r2SCAN run on monoclinic MoCrSi4 (C2/m) finished: magnitude of CQ(Cr) = 12.4 MHz, Cr NQR frequency ν_NQR (highest line) = 6.55 MHz
r2SCAN run on tetragonal VMn2Ru3 (P4/mmm) finished: magnitude of CQ(Mn) = 1.60 MHz, Mn NQR frequency ν_NQR (highest line) = 0.479 MHz
r2SCAN run on trigonal CaZrIrO6 (P-31c) finished: magnitude of CQ(Zr) = 26.9 MHz, Zr NQR frequency ν_NQR (highest line) = 8.08 MHz, electric field gradient (EFG) Vzz at oxygen nuclei = 7.48 ×10²¹ V/m², EFG asymmetry parameter η at the O site = 0.15, magnitude of CQ(O) = 4.63 MHz, O NQR frequency ν_NQR (highest line) = 1.38 MHz
r2SCAN run on cubic TaMn4Zn (F-43m) finished: magnitude of CQ(Mn) = 29.3 MHz, Mn NQR frequency ν_NQR (highest line) = 8.20 MHz, electric field gradient (EFG) Vzz at zinc nuclei = -0.65 ×10²¹ V/m², EFG asymmetry parameter η at the Zn site = 0.00, magnitude of CQ(Zn) = 1.90 MHz, Zn NQR frequency ν_NQR (highest line) = 0.571 MHz
r²SCAN+U run on monoclinic InTiVF6 (C2/c) finished: magnitude of CQ(Ti) = 48.1 MHz, Ti NQR frequency ν_NQR (highest line) = 10.2 MHz, electric field gradient (EFG) Vzz at vanadium nuclei = 1.28 ×10²¹ V/m², EFG asymmetry parameter η at the V site = 0.21, magnitude of CQ(V) = 1.60 MHz, V NQR frequency ν_NQR (highest line) = 0.342 MHz
r2SCAN run on trigonal La2Pd4InGa (P-3m1) finished: magnitude of CQ(In) = 339 MHz, In NQR frequency ν_NQR (highest line) = 56.5 MHz, electric field gradient (EFG) Vzz at gallium nuclei = 10.2 ×10²¹ V/m², EFG asymmetry parameter η at the Ga site = 0.00, magnitude of CQ(Ga) = 42.2 MHz, Ga NQR frequency ν_NQR (highest line) = 21.1 MHz
r²SCAN+rVV10 run on orthorhombic C15H15ClCuN3 (Cmc2_1) finished: magnitude of CQ(Cl) = 9.81 MHz, Cl NQR frequency ν_NQR (highest line) = 4.93 MHz
r²SCAN+rVV10 run on rhombohedral Tl2RaO2 (R-3m) finished: magnitude of CQ(O) = 0.679 MHz, O NQR frequency ν_NQR (highest line) = 0.204 MHz
r2SCAN run on ThCr2Si2-type BaRu2As2 (I4/mmm) finished: magnitude of CQ(Ru) = 48.9 MHz, Ru NQR frequency ν_NQR (highest line) = 14.7 MHz, electric field gradient (EFG) Vzz at arsenic nuclei = -1.92 ×10²¹ V/m², EFG asymmetry parameter η at the As site = 0.00, magnitude of CQ(As) = 14.4 MHz, As NQR frequency ν_NQR (highest line) = 7.21 MHz
r2SCAN run on tetragonal NaIr2Ga2 (P4/mbm) finished: magnitude of CQ(Ga) = 23.0 MHz, Ga NQR frequency ν_NQR (highest line) = 11.6 MHz
r2SCAN run on tetragonal SrMnGa2Ge (P4/mmm) finished: magnitude of CQ(Mn) = 9.33 MHz, Mn NQR frequency ν_NQR (highest line) = 2.80 MHz, electric field gradient (EFG) Vzz at gallium nuclei = -16.4 ×10²¹ V/m², EFG asymmetry parameter η at the Ga site = 0.30, magnitude of CQ(Ga) = 67.6 MHz, Ga NQR frequency ν_NQR (highest line) = 34.3 MHz
r2SCAN run on monoclinic La8CoAl2 (C2/m) finished: magnitude of CQ(Al) = 4.06 MHz, Al NQR frequency ν_NQR (highest line) = 1.11 MHz
r2SCAN run on trigonal Th2N2S (P-3m1) finished: magnitude of CQ(N) = 0.247 MHz, N NQR frequency ν_NQR (highest line) = 0.185 MHz, electric field gradient (EFG) Vzz at sulfur nuclei = 1.43 ×10²¹ V/m², EFG asymmetry parameter η at the S site = 0.00, magnitude of CQ(S) = 2.39 MHz, S NQR frequency ν_NQR (highest line) = 1.20 MHz
r2SCAN run on monoclinic Ca3Mg2Zn2 (C2/m) finished: magnitude of CQ(Zn) = 4.35 MHz, Zn NQR frequency ν_NQR (highest line) = 1.17 MHz
r²SCAN+rVV10 run on C2H10Cl4CuN2 (P21/c) finished: magnitude of CQ(Cu) = 55.4 MHz, Cu NQR frequency ν_NQR (highest line) = 27.7 MHz, electric field gradient (EFG) Vzz at carbon nuclei = 3.73 ×10²¹ V/m², EFG asymmetry parameter η at the C site = 0.40
r²SCAN+U run on monoclinic KNiTc2O8 (C2/m) finished: magnitude of CQ(Ni) = 5.07 MHz, Ni NQR frequency ν_NQR (highest line) = 2.56 MHz, electric field gradient (EFG) Vzz at technetium nuclei = 7.76 ×10²¹ V/m², EFG asymmetry parameter η at the Tc site = 0.66, magnitude of CQ(Tc) = 24.2 MHz, Tc NQR frequency ν_NQR (highest line) = 3.89 MHz
r²SCAN+rVV10 run on monoclinic La4GeAs2S (P2/m) finished: magnitude of CQ(S) = 1.57 MHz, S NQR frequency ν_NQR (highest line) = 0.831 MHz
r2SCAN run on hexagonal Hf3Zr3GeSb2 (P-62m) finished: magnitude of CQ(Zr) = 3.87 MHz, Zr NQR frequency ν_NQR (highest line) = 1.16 MHz, electric field gradient (EFG) Vzz at germanium nuclei = -8.49 ×10²¹ V/m², EFG asymmetry parameter η at the Ge site = 0.00, magnitude of CQ(Ge) = 40.3 MHz, Ge NQR frequency ν_NQR (highest line) = 6.71 MHz
r²SCAN+U run on tetragonal CoPtTaO6 (P4_2nm) finished: magnitude of CQ(Ta) = 809 MHz, Ta NQR frequency ν_NQR (highest line) = 171 MHz
r2SCAN run on tetragonal SrRu4P3 (P4/mmm) finished: magnitude of CQ(Ru) = 44.9 MHz, Ru NQR frequency ν_NQR (highest line) = 13.4 MHz
r²SCAN+rVV10 run on RbMo2O2F9 (P2/c) finished: magnitude of CQ(Mo) = 0.746 MHz, Mo NQR frequency ν_NQR (highest line) = 0.199 MHz, electric field gradient (EFG) Vzz at oxygen nuclei = -4.71 ×10²¹ V/m², EFG asymmetry parameter η at the O site = 0.08, magnitude of CQ(O) = 2.92 MHz, O NQR frequency ν_NQR (highest line) = 0.875 MHz
r²SCAN+U+rVV10 run on triclinic C4H14N2O10Te2V2 (P-1) finished: magnitude of CQ(V) = 2.89 MHz, V NQR frequency ν_NQR (highest line) = 0.582 MHz, electric field gradient (EFG) Vzz at tellurium nuclei = -52.5 ×10²¹ V/m², EFG asymmetry parameter η at the Te site = 0.02
r2SCAN run on rhombohedral HfAu4Al2 (R-3m) finished: magnitude of CQ(Al) = 3.68 MHz, Al NQR frequency ν_NQR (highest line) = 1.10 MHz
r²SCAN+rVV10 run on Ba4Bi3 (I-43d) finished: magnitude of CQ(Bi) = 57.7 MHz, Bi NQR frequency ν_NQR (highest line) = 9.62 MHz